Computed values

Q: What does HSE06 give for Ni2YbP2 (Fmmm)?
A: The volume of the unit cell is 277.7 Å³ and the number of atoms in the cell is 20.

Task: estimate the HSEsol result for CuCo2Y2 (Immm) (remark: doubtful).
Answer: volume of the unit cell 184.1 Å³, number of formula units Z 2 and volume per atom 18.41 Å³

Task: estimate the LDA result for Ga2Y4N (I4/mmm).
Answer: volume of the unit cell 305.1 Å³ and number of atoms in the cell 14

Task: estimate the rigid-ion Morse (force field) result for 2H-AlCuO2.
Answer: volume of the unit cell (8 atoms) 78.72 Å³

Task: estimate the MACE-MPA-0 (machine-learned potential) result for RuWSi (F-43m).
Answer: volume of the unit cell (12 atoms) 200.5 Å³

Q: What does r2SCAN give for Ba2K2OTe2 (I4/mmm)?
A: The volume of the unit cell is 508.9 Å³ and the number of formula units Z is 2.

Q: What does r2SCAN+rVV10 give for In4SbAsP2 (C2)?
A: The volume of the unit cell is 901.8 Å³ and the number of formula units Z is 4.

Q: What does r2SCAN+rVV10 give for PdGeSb2S6 (P-1)?
A: The volume of the unit cell is 1017 Å³ and the number of atoms in the cell is 40.

Q: What does r2SCAN give for Au3AgZn4 (R-3m)?
A: The volume of the unit cell (hexagonal axes, 24 atoms) is 374.0 Å³.

Q: What does PBE give for Nb2Ta4N3 (C2/m)?
A: The volume of the unit cell is 243.1 Å³ and the number of formula units Z is 2.

Task: estimate the r2SCAN+D3(BJ) result for ordered In0.25Ga0.75Te0.25Se0.5S0.25 (Pm).
Answer: volume of the unit cell 214.8 Å³ and number of atoms in the cell 8

Task: estimate the r2SCAN-L result for KNa3I4 (Cmmm).
Answer: volume of the unit cell (16 atoms) 571.5 Å³ and volume per atom 35.72 Å³

Task: estimate the PET-OMat-S (machine-learned potential) result for RuCo3Y2Ge4 (P-4m2).
Answer: volume of the unit cell 164.8 Å³, number of formula units Z 1 and volume per atom 16.48 Å³

Task: estimate the HSE06 result for Bi2Tl2Ca (I4/mmm).
Answer: volume of the unit cell 336.3 Å³ and number of formula units Z 2

Q: What does LDA give for SnTe2 (P-3m1)?
A: The volume of the unit cell is 89.51 Å³ and the number of atoms in the cell is 3.

Task: estimate the r2SCAN result for Ga2Au7AgSb2 (I4/mmm).
Answer: volume of the unit cell (Z = 2) 509.0 Å³

Task: estimate the r2SCAN result for ST12 Ge.
Answer: volume of the unit cell (12 atoms) 251.6 Å³ and volume per atom 20.96 Å³

Q: What does r2SCAN give for Ga2TeS (P4/mmm)?
A: The volume of the unit cell is 86.98 Å³, the number of formula units Z is 1 and the volume per atom is 21.74 Å³.

Q: What does r2SCAN give for Bi2Se2S (R-3m)?
A: The volume of the unit cell (hexagonal axes, Z = 3) is 438.6 Å³.

Task: estimate the r2SCAN result for RuMo (C2).
Answer: volume of the unit cell 175.7 Å³ and number of atoms in the cell 12

Task: estimate the LDA result for rock-salt LiCl.
Answer: volume of the unit cell (8 atoms) 122.3 Å³

Q: What does PET-OMat-S (machine-learned potential) give for Mn2FePtZn4 (Pmmm)?
A: The volume of the unit cell (8 atoms) is 110.6 Å³.

Q: What does MS0 give for ZnSe?
A: The volume of the unit cell is 180.0 Å³, the number of atoms in the cell is 8 and the volume per atom is 22.50 Å³.

Q: What does TM give for Mg3Al (Fm-3m)?
A: The volume of the unit cell is 319.7 Å³, the number of formula units Z is 4 and the volume per atom is 19.98 Å³.